At the PET-OMAD-S (machine-learned potential) level, Pb4Te3Se (Pm-3m) (remark: doubtful: the cell and its end members may not have kept one structure) shows a ΔH_mix relative to PbSe (Fm-3m) and PbTe (Fm-3m) of 20.77 meV atom⁻¹.